DFT-r2SCAN predicts that AlPt2Si (P21/m) has a conventional cell volume of 122.8 Å³ and a number of atoms in the cell of 8.

DFT-PBEsol gives Mo2N (R-3m) a conventional cell volume (hexagonal axes) of 105.5 Å³ and a number of atoms in the cell of 9.

r2SCAN+rVV10 predicts that AuCsSe3 (C2/c) has a unit cell volume (20 atoms) of 620.8 Å³.

DFT-HSE06 gives CaIn2O4 (Fd-3m) a unit cell volume of 799.9 Å³ and a number of atoms in the cell of 56.